First-principles data

LDA gives Ti4S5 [#87] a cell volume V (18 atoms) of 273.2 Å³.